DFT results

formula & symmetry & system & method & remark & result & experimental value \\
\hline
BaZnS$_{2}$ (101) & Pnma & Ba termination above Zn & r²SCAN+rVV10 & - & out-of-plane displacement of outer barium atoms (positive away from the slab centre) -0.66 Å & - \\
UI2Br2 & C2/c & - & r²SCAN+rVV10 & - & magnetic moment 0.40 μB per atom & - \\
hcp cadmium & - & neutral cadmium vacancy, supercell of 36 atoms & DFT-PBEsol & doubtful: it relaxed to a cell whose proportions differ from the given one's by over 8% & density of states within about 0.4 eV of the Fermi energy 0.344 states/eV per atom & - \\
Ta$_{3}$Al$_{2}$C & P4$_{1}$32 & interstitial boron atom & DFT-r2SCAN & - & change in total magnetic moment of the cell on adding one B atom 0.00 μB & - \\
Al$_{3}$PAs$_{2}$ & P3m1 & at a pressure of 6 GPa & DFT-r2SCAN & - & a 3.880 Å; length of lattice vector c 9.507 Å; density 3.507 g cm⁻³; average nearest-neighbor distance 2.361 Å; shortest P–neighbor distance in the first coordination shell 2.324 Å; longest P bond length in the first coordination shell 2.354 Å & - \\
SrCoF$_{4}$ & Ama2 & - & DFT-HSE06 & - & calculated energy gap 4.98 eV & - \\
LaCo$_{3}$Ga$_{2}$ & P6/mmm & - & DFT-r2SCAN & - & reflectance (λ = 450 nm) 49 %; reflectance (λ = 550 nm) 57 %; reflectance (λ = 633 nm) 56 %; reflectance (λ = 650 nm) 57 % & - \\
Ge$_{2}$Te$_{5}$ & C2/m & - & LAK & doubtful: it includes the strain energy of another functional's geometry & heat of formation 0.08 eV/atom & - \\
Au$_{5}$Ge & Cmmm & - & DFT-r2SCAN & elastically unstable & density 16.3 g cm⁻³ & - \\
MnSn$_{3}$Se$_{4}$ & Cmmm & - & r²SCAN+rVV10 & - & density of states at the Fermi energy 0.004 per eV per atom & - \\
HfNi2Si2 & I4/mmm & neutral Hf vacancy, Hf-rich & DFT-r2SCAN & - & energy of formation 3.99 eV & - \\
BaZrV$_{2}$O$_{8}$ & P$\bar{3}$m1 & conduction electrons & HSE06 + SOC & - & absolute Seebeck coefficient S(T = 900 K) at doping level N = 1e+18 cm⁻³ -738 μV K⁻¹; absolute Seebeck coefficient S(T = 900 K) at doping level N = 1e+19 cm⁻³ -540 μV K⁻¹; absolute Seebeck coefficient S(T = 900 K) at doping level N = 1e+20 cm⁻³ -343 μV K⁻¹; absolute Seebeck coefficient S(T = 900 K) at doping level N = 1e+21 cm⁻³ -159 μV K⁻¹ & - \\
K4SnTe2Se2 & Pnma & - & r²SCAN+rVV10 & - & rms vibrational amplitude of K in the a direction at 298 K 0.195 Å; b-axis RMS displacement of K at 298 K 0.172 Å; √⟨u_c²⟩ of K at 298 K 0.180 Å; rms vibrational amplitude of Sn in the a direction at 298 K 0.147 Å; b-axis RMS displacement of Sn at 298 K 0.120 Å; √⟨u_c²⟩ of Sn at 298 K 0.139 Å & - \\
ilmenite-type MgGeO3 & R-3 & - & DFT-r2SCAN & - & optical dielectric constant 3.38; lattice contribution to the static dielectric constant 6.83; refractive index n 1.84; birefringence Δn 0.081; normal-incidence reflectivity from ε$_{∞}$ 0.087; electronic polarizability 5.12 Å³ per formula unit & MgGeO3 (phase not stated): refractive index = 1.759 (at 589 nm, greatest principal value) \\
RaSbO$_{2}$Cl & Cmcm & - & DFT-r2SCAN & - & energy separation ΔE to the next valence band 1.18 eV & - \\
Li$_{2}$TeI$_{6}$ & - & neutral antisite lithium on the tellurium sublattice in a sheet, supercell of 63 atoms & HISS & - & M$_{tot}$ per cell 3 μB; largest on-site spin moment 0.402 μB & - \\